Zr2SnSiTe2 [P-4m2] / r²SCAN / Drude plasma frequency 1.94 eV / Fermi-surface rms average of v_F 4.78 ×10⁵ m/s / ρ_0λ product 67.6 ×10⁻¹⁶ Ω m² / minimum plasma energy ħω_p 1.03 eV / largest intraband plasma frequency 2.26 eV / ρλ product along the best axis 51.6 ×10⁻¹⁶ Ω m²
Li2 Ni1 Si1 [F-43m] / r²SCAN / formation energy -0.34 eV per atom
In1 Sr2 Zn3 [Cm] / r²SCAN / elastic modulus c11 56.4 GPa / elastic modulus c12 24.4 GPa / elastic modulus c13 19.3 GPa / elastic modulus c22 90.7 GPa / elastic modulus c23 25.0 GPa / elastic modulus c33 64.5 GPa
α-V₃S(110) covered by monoclinic Pt₅Se₄(001) / r2SCAN+rVV10 / work of separation (WoS) 2.20 J/m2 / minimum interfacial distance 2.44 Å / contact potential difference Φ(film) − Φ(substrate) 1.74 eV
In1 Se4 Ta2 [Imm2] / r2SCAN+rVV10 / electron occupation of the 5s subshell per indium atom 1.7 / centroid of the occupied In 5s PDOS (E_F = 0) -3.73 eV / electron occupation of the 5p subshell per indium atom 1.1 / electron occupation of the 5d subshell per tantalum atom 4.0 / centroid of the occupied Ta 5d PDOS (E_F = 0) -2.79 eV / electron occupation of the 4p subshell per selenium atom 4.4
Ca1 Lu2 S3 [P-3m1] / PBEsol+U+D3(BJ)-ATM / average volume per atom 19.1 A^3/atom
B2 Ca1 O6 V1 [P-1] / r2SCAN+U / elastic modulus c44 49.1 GPa / elastic modulus c55 48.9 GPa / elastic modulus c66 79.7 GPa / elastic modulus c14 23.0 GPa / elastic modulus c15 17.0 GPa / elastic modulus c16 -23.6 GPa
Ce1 O6 Ti2 [C2/c], mobile holes (h⁺) / r2SCAN + SOC / thermoelectric power at 600 K and a carrier density of 1e+18 cm⁻³ 813 μV K⁻¹ / thermoelectric power at 600 K and a carrier density of 1e+19 cm⁻³ 615 μV K⁻¹ / thermoelectric power at 600 K and a carrier density of 1e+20 cm⁻³ 417 μV K⁻¹ / thermoelectric power at 600 K and a carrier density of 1e+21 cm⁻³ 224 μV K⁻¹
Bi2 S1 Se2 [R3m] / r2SCAN shifted to the HSE06 gap + SOC / calculated absorption threshold measured from the band-gap energy 0.12 eV / photon energy hν at the 10 per micron onset of direct absorption 1.43 eV / direct absorption coefficient at 589 nm 41 per μm / photovoltaic efficiency limit of a 0.5 μm film from direct optical transitions 10.6 %
Cl1 H2 K1 S1 [Pmma] / r2SCAN+rVV10 shifted to the HSE06 gap / zero-frequency electronic refractive index 1.59 / electronic contribution to the dielectric constant 2.52 / refractive index n (λ = 589 nm) 1.61 / birefringence in the long-wavelength limit 0.091 / birefringence Δn at 589 nm 0.098 / Abbe number 40
Ag1 Se2 Y1 [P2₁2₁2₁], Ag_Y / r2SCAN with HSE06 band edges (remark: further charges may be stable) / ε(1-/2-) − E_v 0.20 eV / E_c − ε(1-/2-) 1.85 eV
As1 Cd1 Ge1 P1 [Cc], Tm_Cd, in the growth that favours it most / r2SCAN with HSE06 band edges (remark: further charges may be stable) / E_form at the VBM (q = +1) 1.30 eV / E_form at the VBM (q = 0) 2.32 eV
orthorhombic SiP2 [Pnma], at 300 K / r2SCAN+rVV10 / median free path of the heat carriers 150 nm / median v_g (heat carriers) 3.3 km/s / τ_median of heat-conducting phonons 40 ps
Hf1 K2 Np2 Se6 [C2/m] / r2SCAN+rVV10 / formation energy -1.72 eV per atom
Fe4 Ga1 V3 [Pmmm] / r²SCAN (remark: doubtful) / density of states N(E) averaged over approximately E_F ± 0.2 eV 0.840 states/eV per atom / spin polarisation near the Fermi level -5.64 % / highest spin magnetic moment among all atomic sites 2.509 Bohr magnetons / orbital magnetic moment of the most magnetic element 0.057 Bohr magnetons
Fe1 O6 Sr2 Ta1 [P2₁/c], (0 1 0) face, terminated by half a plane of O, with half a plane of O and Sr₂FeTaO₂ beneath, from the bulk band edges / HSE / valence band maximum below the vacuum level 7.47 eV
Br6 Np1 Y1 [C2] / r2SCAN+rVV10 shifted to the HSE06 gap / photon energy hν at the 1 per micron onset of direct absorption 3.46 eV / calculated absorption threshold measured from the band-gap energy 0.12 eV / photon energy hν at the 10 per micron onset of direct absorption 4.31 eV / direct absorption coefficient at 589 nm 0.00 per μm / photovoltaic efficiency limit of a 0.5 μm film from direct optical transitions 1.0 %
C2H2CuN3 [P-1] / r2SCAN+rVV10 / elastic modulus c45 -11.5 GPa / elastic modulus c46 -5.3 GPa / elastic modulus c56 -9.3 GPa
P-6m2 LiPd(0001) on P21/c Ag2SiS3(001) / r2SCAN+rVV10 / minimum interfacial distance 2.21 Å / interface dipole 0.26 eV
In1 O3 Rb1 Sr1 [Cmcm] / r²SCAN / mean Rb Bader volume 27.1 Å3 / mean Sr Bader volume 17.8 Å3 / mean In Bader volume 13.9 Å3 / mean O Bader volume 17.9 Å3
Al1 Ni3 Y4 [Pmm2] / r²SCAN / net magnetic moment μ 0.00 μB/atom
Ag14 Mg2 Te9 [P-1], Vac_Mg / r2SCAN+rVV10 with HSE06 band edges / ε(0/1-) − E_v 0.01 eV / E_c − ε(0/1-) 0.64 eV / ε(1-/2-) − E_v 0.04 eV / E_c − ε(1-/2-) 0.61 eV
half-Heusler TiCoSn / r2SCAN0 / net magnetic moment μ 0.33 μB/atom; vs lab value: saturation moment per atom = 0.119 μB (C1_b half-Heusler)
Al5 Cu1 La1 Rh1 [Imm2] / r²SCAN / free-carrier plasma energy without interband screening 4.59 eV / lowest of the three principal unscreened plasma energies 4.14 eV / lowest plasmon frequency 14.72 eV / localized surface plasmon resonance quality factor −ε_1/ε_2 at 633 nm 0.00 / solar absorptance α_s (opaque) 40 % / fraction of daylight transmitted by a 10-nm-thick film 19 %